{"formula": "Cs3TbEr2Se6", "sg": "No. 12", "xc": "r2SCAN+rVV10", "effective mass of electrons along the crystallographic a axis [m_0]": 0.42, "electron effective mass me* along the b direction [m_0]": 0.42, "me* (⊥ ab) [m_0]": 0.55}
{"formula": "ordered Cs0.5Rb0.5IO3", "sg": "No. 6", "xc": "r²SCAN", "electron effective mass along c [m_0]": 0.46, "electron effective mass me* along the b direction [m_0]": 0.53, "effective mass of electrons along the crystallographic a axis [m_0]": 1.3}
{"formula": "Na3TbBi2S6", "sg": "No. 12", "xc": "r²SCAN", "electron effective mass me* along the b direction [m_0]": 0.42, "effective mass of electrons along the crystallographic a axis [m_0]": 0.42, "me* (⊥ ab) [m_0]": 24}
{"formula": "CrIrF6", "sg": "No. 148", "xc": "r2SCAN+U", "in-plane (ab) electron effective mass [m_0]": 3.1, "electron effective mass along c [m_0]": 3.1}